ZrGeTe3Se [Cmc21] was studied in r2SCAN+rVV10, where its volume per atom equals 28 Å³/atom.

Within r2SCAN+U, LiFeMoO4Cl [P21/m] is found to have an antiferromagnetic ordering temperature of 32 K, a magnetic transition temperature (MFA) of 82 K and a Curie–Weiss θ of -83 K.